DFT results

r2SCAN+rVV10 run on SrErCuTe3 [Cmcm] finished: hole mass along the a-axis = 0.37 m_0, m_h* along c = 0.52 m_0, hole effective mass along the b axis = 1.1 m_0
r2SCAN run on barium silver fluoride BaAg2F8 [I-4, tetragonal] finished: hole effective mass in the ab plane = 41 m_0, m_h* along c = 20 m_0
r2SCAN+rVV10 run on yttrium gallium chloride YGaCl4 [C2/c, monoclinic] finished: hole effective mass at 11° from the c axis = 1.8 m_0, effective hole mass along a direction tilted 11° from the normal to the b–c plane = 13 m_0, hole effective mass along the b axis = 35 m_0
r2SCAN+U run on KFePO4 [P21/c, monoclinic] finished: m_h* along c = 29 m_0
r2SCAN run on PuSbO5 [C2/c, monoclinic] finished: hole effective mass m_h* at 4° from the (001) normal = 43 m_0
r2SCAN run on Na6UMo4O18 [P-1] finished: m_h* at 15° from [1−10] = 18 m_0, m_h* at 13° from [101] = 28 m_0
r2SCAN run on SrCa2V2O8 [R-3] finished: hole effective mass in the ab plane = 6.0 m_0, m_h* along c = 3.0 m_0
r2SCAN+rVV10 run on thallium cerium yttrium selenide Tl3Ce2YSe6 [C2/m, monoclinic] finished: hole effective mass along the b axis = 50 m_0
r2SCAN+rVV10 run on potassium sodium bismuth chloride KNaBi2Cl8 [P2/m, monoclinic] finished: m_h* at 19° from [101] = 0.71 m_0, m_h* at 20° from [10−1] = 3.2 m_0, hole effective mass along the b axis = 6.3 m_0
r2SCAN+rVV10 run on barium calcium mercury antimonide BaCaHgSb2 [Cmc21, orthorhombic] finished: hole mass along the a-axis = 0.15 m_0, hole effective mass along the b axis = 0.38 m_0, m_h* along c = 0.48 m_0
r2SCAN+rVV10 run on AmTe2O5Br [I4/mmm, tetragonal] finished: hole effective mass in the ab plane = 1.9 m_0
r2SCAN+rVV10 run on NaSrTbCl6 [P-31c] finished: hole effective mass in the ab plane = 16 m_0, m_h* along c = 1.8 m_0